Calculated properties

Ag-Zn-Ga compound Ag₆Zn₅Ga (#65); r²SCAN; mean Bader charge on silver atoms: -0.30 e; mean Bader charge on zinc atoms: 0.31 e; mean Bader charge on gallium atoms: 0.23 e